Simulation summary

ZrCu2Te2S [C2/m], at T = 300 K by r2SCAN meta-GGA → median speed of heat-carrying phonons along the highest-κ direction 1.5 km s⁻¹, τ_median of heat carriers along the axis of largest κ 20 ps
PdMn2O6 [C2/m], at T = 600 K by r²SCAN+U+rVV10 → median speed of heat-carrying phonons along the highest-κ direction 3.8 km s⁻¹, τ_median of heat carriers along the axis of largest κ 8.0 ps
La2SrO4 [Pnma], at T = 300 K by r2SCAN meta-GGA → median group velocity of heat-carrying phonons along the direction of lowest thermal conductivity 1.7 km s⁻¹, τ_median of heat carriers along the axis of smallest κ 7.0 ps
GaCa3As3 [Pnma], at T = 600 K by r2SCAN meta-GGA → median group velocity of heat-carrying phonons along the direction of lowest thermal conductivity 2.0 km s⁻¹, τ_median of heat carriers along the axis of smallest κ 4.2 ps